Computed values

Crystal, Space group, Functional, Result
Mg₄AlNbO₈, "F4̄3m, No. 216", LAK, calculated band gap 4.17 eV
TaCoCuAl, "F4̄3m, No. 216", DFT (r2SCAN), PDOS(E_F) of tantalum 5d orbitals per eV per atom of Ta 0.061; PDOS(E_F) of cobalt 3d orbitals per eV per atom of Co 0.095; PDOS(E_F) of copper 3d orbitals per eV per atom of Cu 0.016; PDOS(E_F) of aluminum 3p orbitals per eV per atom of Al 0.022